DFT results

| formula | space group | method | density of states at the Fermi level [per eV per atom] |
|---|---|---|---|
| tetragonal VW2Cr | P4/mmm | r2SCAN | 0.39 |